Simulation summary

CuSe2Cl6 [P-1] was studied in r²SCAN+rVV10, where its unit cell volume (Z = 1) equals 230.9 Å³. Ag2GaBSi2 [P-6m2] was studied in PET-OMAD-S (machine-learned potential), where its cell volume V equals 96.59 Å³, its number of atoms in the cell equals 6 and its volume per atom equals 16.10 Å³. LaSc18Hf5N24 [I4/mmm] was studied in GGA-PBEsol, where its unit-cell volume (96 atoms) equals 1099 Å³ and its volume per atom equals 11.45 Å³. La4CoBi2 [Cmmm] was studied in r²SCAN, where its unit cell volume (14 atoms) equals 432.8 Å³. BeMg3Te4 [P-43m] was studied in SevenNet-l3i5 (machine-learned potential), where its cell volume V equals 252.2 Å³ and its number of formula units Z equals 1. Fe4Co8Ga3Si [R-3m] was studied in r²SCAN, where its unit cell volume (hexagonal axes, Z = 3) equals 541.4 Å³. Within SevenNet-0+D3(BJ) (machine-learned potential), BaCaF2 [R-3m] (remark: doubtful: it relaxed to a cell whose proportions differ from the given one's by over 8%) is found to have a unit cell volume (hexagonal axes) of 316.7 Å³ and a number of atoms in the cell of 12. tantalum diarsenide [P-1] was studied in GGA-PBEsol, where its cell volume (Z = 2) equals 106.0 Å³. CaLa4Fe [P21/m] was studied in r²SCAN, where its unit-cell volume (Z = 2) equals 424.3 Å³. CaTcO3 [Pnma] was studied in r²SCAN, where its volume of the conventional unit cell (20 atoms) equals 231.8 Å³ and its volume per atom equals 11.59 Å³. TaPdGeSi [Pmn21] was studied in optPBE-vdW, where its volume of the conventional unit cell (8 atoms) equals 132.6 Å³. Co3Au3Al2 [Fmmm] was studied in GGA-PBEsol, where its volume of the conventional unit cell equals 434.4 Å³ and its number of formula units Z equals 4. Within r²SCAN, SrB2C2 [I4/mcm] is found to have a volume of the conventional unit cell (40 atoms) of 475.2 Å³ and a volume per atom of 11.88 Å³. Within r²SCAN, HfZrN2 [P4/mmm] is found to have a cell volume of 47.24 Å³, a number of formula units Z of 1 and a volume per atom of 11.81 Å³. BaSrIn4 [P-6m2] was studied in r²SCAN, where its unit-cell volume (6 atoms) equals 189.0 Å³. C5H5ClCuN2O3 [C2/c] was studied in r²SCAN+rVV10, where its unit cell volume (136 atoms) equals 1417 Å³. Within Stillinger-Weber (force field), Cd2Hg2ZnSe3S2 [Cm] is found to have a conventional cell volume of 511.9 Å³ and a number of atoms in the cell of 20. Within GGA-PBE, Pd2Pt2Cd8MgZn3 [Fmm2] is found to have a volume of the conventional unit cell of 1159 Å³ and a number of atoms in the cell of 64. Within vdW-DF-C09, pyrite titania is found to have a cell volume V (12 atoms) of 114.2 Å³ and a volume per atom of 9.517 Å³. Within r²SCAN+rVV10, RbGaO2 [Pbca] is found to have a cell volume (64 atoms) of 1025 Å³ and a volume per atom of 16.02 Å³. Within PET-OMat-S (machine-learned potential), WRhNi2 [P4/mmm] is found to have a volume of the conventional unit cell (Z = 1) of 51.42 Å³. magnesium sesquicarbide [C2/m] was studied in vdW-DF2, where its cell volume (10 atoms) equals 113.0 Å³ and its volume per atom equals 11.30 Å³. Within HSE, CuAlAsI [Pmm2] is found to have a unit cell volume of 105.7 Å³ and a number of atoms in the cell of 4. Within r²SCAN, HfMn2O3 [P-62c] is found to have a volume of the conventional unit cell of 138.9 Å³, a number of formula units Z of 2 and a volume per atom of 11.58 Å³. CsCeTe4 [P4/nbm] was studied in r²SCAN+rVV10, where its cell volume V (Z = 2) equals 462.1 Å³. Sr2FeAl3O8 [P21] was studied in r²SCAN, where its volume of the conventional unit cell equals 392.8 Å³ and its number of formula units Z equals 2. K2CoVCl6 [R-3] was studied in r²SCAN+U, where its unit cell volume (hexagonal axes, Z = 3) equals 711.9 Å³. Within GGA-PBEsol, MnPd2Si [Cmcm] is found to have a unit cell volume (16 atoms) of 226.2 Å³. Within r²SCAN, NbSbO5 [P4/nmm] is found to have a unit cell volume (14 atoms) of 198.6 Å³ and a volume per atom of 14.18 Å³. Within GGA-PBEsol, TaPt2Si3 [Pmc21] is found to have a unit cell volume (Z = 2) of 180.7 Å³ and a volume per atom of 15.06 Å³. Within mBEEF, KCsLi2S2 [P4mm] is found to have a unit cell volume of 148.7 Å³, a number of formula units Z of 1 and a volume per atom of 24.79 Å³. Within LDA, Sr3ZnO4 [Cmmm] is found to have a volume of the unit cell (Z = 2) of 236.7 Å³ and a volume per atom of 14.79 Å³.